Simulation summary

amorphous Si75Al25 oxynitride with 25% N by r2SCAN meta-GGA (remark: a learned potential made the glass) → formation energy E_f -2.389 eV per atom
melt-quenched amorphous Mg₀.₅₄Al₀.₃₆Si₀.₁Ox by r2SCAN meta-GGA (remark: a learned potential made the glass) → formation energy E_f -2.954 eV per atom